{"formula": "amorphous Ta52Ba19Ti17Ge12 oxide", "xc": "r2SCAN+rVV10", "remark": "a learned potential made the glass", "density [g/cm³]": 6.34}
{"formula": "K₃Ce₂ErS₆", "sg": "C2/m", "xc": "r2SCAN+rVV10 shifted to the HSE06 gap", "refractive index at 589 nm (perpendicular to the ab plane)": 1.99, "refractive index at 589 nm (along a)": 2.10, "refractive index at 589 nm (along b)": 2.10}